Computed values

- beryllium cadmium mercury selenide (Be2CdHgSe4) [I-4, #82]: PBEsol bulk modulus B 64 GPa
- Ba2GaGeP [P2_1/m, #11]: r²SCAN+rVV10 bulk modulus B 33 GPa
- LaYAgAl intermetallic [P4mm, #99]: PET-MAD-S 1.6 (machine-learned potential) bulk modulus B 54 GPa
- cobalt platinum silicide (CoPtSi4) [P4/mmm, #123]: r²SCAN bulk modulus B 179 GPa
- ZnSeO4·H2O [C2/c]: r²SCAN bulk modulus B 54 GPa
- FePt4Ni3 [I4/mmm]: EAM (force field) bulk modulus B 213 GPa
- lithium manganese titanium oxide (Li5Mn3Ti2O10) [P-1, #2]: r²SCAN+U bulk modulus B 103 GPa
- beryllium iron germanide (Be4FeGe) [F-43m, #216], at the lattice parameters of Be4FeSi: r²SCAN bulk modulus B 210 GPa